Calculated properties

SrYSn$_{6}$ (space group No. 123) by r2SCAN -> orbital-resolved DOS at E$_{F}$ for Sr 4d (eV⁻¹ per Sr atom) 0.21, orbital-resolved DOS at E$_{F}$ for Y 4d (eV⁻¹ per Y atom) 0.47, orbital-resolved DOS at E$_{F}$ for Sn 5s (eV⁻¹ per Sn atom) 0.062, orbital-resolved DOS at E$_{F}$ for Sn 5p (eV⁻¹ per Sn atom) 0.33
Hf$_{2}$V$_{3}$Co (space group No. 166) by r2SCAN -> a-axis resistivity at 300 K 38 micro-ohm cm, ρ$_{c}$(300 K) 29 micro-ohm cm
Sr$_{2}$Ag$_{4}$Ga$_{3}$Ge (space group No. 115) by r2SCAN -> interband part of Im ε(ω) at a photon energy of 0.5 eV 76, interband part of Im ε(ω) at a photon energy of 0.75 eV 58, interband part of Im ε(ω) at a photon energy of 1 eV 36, interband part of Im ε(ω) at a photon energy of 1.25 eV 31, interband part of Im ε(ω) at a photon energy of 1.5 eV 21, interband part of Im ε(ω) at a photon energy of 2 eV 12
CoNi$_{3}$Si$_{4}$ (space group No. 146) by HSE06 -> electronic DOS in a window of about ±0.2 eV centered on the Fermi energy 0.153 states/eV per atom
C$_{2}$H$_{5}$ClN$_{4}$ (space group No. 14) by r2SCAN+rVV10 shifted to the HSE06 gap -> refractive index along the c axis at 589 nm 1.58, index of refraction along b at a wavelength of 589 nm 1.72, refractive index at 589 nm normal to the bc plane 1.75
KPd$_{5}$As$_{3}$ (space group No. 63) by r2SCAN -> shear modulus 36 GPa, Young's modulus 95 GPa
Ni$_{3}$Se$_{2}$(10$\bar{1}$1) [R32]/Gd$_{2}$O$_{3}$(110) [Ia$\bar{3}$] by r2SCAN+rVV10 -> shortest nearest-neighbor distance across the interface 1.86 angstrom, interface dipole Δ 1.42 eV
C$_{12}$H$_{9}$BrN$_{2}$O (space group No. 2) by r2SCAN+rVV10 shifted to the HSE06 gap -> direct absorption onset at α = 1 μm⁻¹ 3.56 eV, computed absorption threshold measured from the band-gap energy 0.03 eV, direct absorption onset at α = 10 μm⁻¹ 3.66 eV, coefficient of direct absorption for 589 nm light 0.00 per μm, ideal solar cell efficiency for a 0.5 μm thick absorber with direct absorption only 1.0 %
Y$_{3}$MnCo$_{8}$ (space group No. 160) by r2SCAN -> maximum on-site magnetic moment 3.96 Bohr magnetons, saturation magnetisation μ_0M_s 0.94 T, absolute DOS spin polarization at E$_{F}$ 56 %, lowest energy among non-FM spin configurations, referenced to FM 20 meV per magnetic atom
B2 TbCd by r2SCAN -> orbital-resolved DOS at E$_{F}$ for Tb 5d (eV⁻¹ per Tb atom) 1.75, orbital-resolved DOS at E$_{F}$ for Cd 4d (eV⁻¹ per Cd atom) 0.032
BaLaMnSe$_{3}$ (space group No. 63) by r2SCAN+rVV10 -> La NQCC (absolute value) 19.8 MHz, frequency of the uppermost La NQR line 4.21 MHz, EFG V$_{zz}$ (Mn) -3.86 ×10²¹ V/m², Mn quadrupolar asymmetry parameter η$_{Q}$ 0.31, Mn NQCC (absolute value) 30.8 MHz, frequency of the uppermost Mn NQR line 9.07 MHz
Na2UO4 (space group Pbam), (100) surface, 14.2 Å film by LDA+SOC -> conduction band minimum below the vacuum level 4.41 eV
L12 TiCo$_{3}$ by r2SCAN -> density 8.09 g/cm^3, E$_{coh}$ 4.85 eV per atom, Fermi-level density of states 0.84 per eV per atom
melt-quenched amorphous Si$_{0.95}$Zn$_{0.05}$O$_{1.95}$ by r2SCAN+rVV10 (remark: a learned potential made the glass; this method failed its lab check; its conductivities tend to be low) -> diffuson thermal conductivity (Allen-Feldman) at 300 K 0.912 W m⁻¹ K⁻¹, coefficient of thermal diffusivity at 300 K 0.550 mm²/s
CrAsTe (space group No. 29) by r2SCAN -> electron occupation of the 5s subshell per tellurium atom 1.8, occupied Te 5s band center relative to the valence band maximum -11.24 eV, electron occupation of the 5p subshell per tellurium atom 4.2, occupied Te 5p band center relative to the valence band maximum -2.94 eV
CrB-type VB by phonons alone in r2SCAN, at 300 K -> electron MFP at 300 K from r²SCAN 14.6 nm
InHfTe$_{2}$ (space group No. 164) by r2SCAN+rVV10 -> 450 nm reflectance 32 %, 550 nm reflectance 29 %, 633 nm reflectance 46 %, 650 nm reflectance 48 %
Mn$_{2}$GeAl (space group No. 123) by HSE06 -> electronic DOS in a window of about ±0.2 eV centered on the Fermi energy 0.446 states/eV per atom, spin polarization near the Fermi level -56.03 %, largest on-site spin moment 3.234 Bohr magnetons
Zr6GaSn (space group Pm-3) by r2SCAN -> on-site magnetic moment m_Zr 0.11 Bohr magnetons
GdInTeSe (space group No. 160) by r2SCAN+rVV10 -> in-plane (ab) hole effective mass 0.38 m_0, hole effective mass along the c axis 0.16 m_0
Zn2Sn2AsP3 (space group C2), C on As's site, in the growth that favours it most by r2SCAN with HSE06 band edges -> defect formation energy at the valence band maximum (q = 0) 3.01 eV, defect formation energy at the valence band maximum (q = -1) 3.03 eV
SrAl4O7 (space group C2/c) by r2SCAN -> dE_g/dT at 300 K -1.07 meV/K, zero-point motion correction to the bandgap -750 meV, band gap renormalization at 300 K -930 meV, temperature-induced bandgap shift from 0 K to 300 K -180 meV, ⟨ε$_{∞}$⟩ 2.70
GaN(10$\bar{1}$0)/Be$_{4}$B interface by r2SCAN -> specific interface energy γ$_{i}$ 0.57 J/m²
PbNb$_{3}$S$_{6}$ (space group No. 193), free carriers (electrons) by HSE06 + spin-orbit coupling -> Seebeck coefficient at 300 K and a carrier concentration of 1e+18 cm⁻³ 12 uV/K, Seebeck coefficient at 300 K and a carrier concentration of 1e+19 cm⁻³ 12 uV/K, Seebeck coefficient at 300 K and a carrier concentration of 1e+20 cm⁻³ 12 uV/K, Seebeck coefficient at 300 K and a carrier concentration of 1e+21 cm⁻³ 16 uV/K